rVV10 predicts that N substituting for O (site 3 of 3) in V2O5 in P21/c (10% N) has a unit-cell parameter b of 5.682 Å and an average distance from the dopant site to its 2 nearest neighbors of 1.811 Å.